DFT results

At the DFT (r2SCAN) level, a neutral S vacancy in Y4CS in P2/m (S-rich) shows an E_form of 5.0 eV.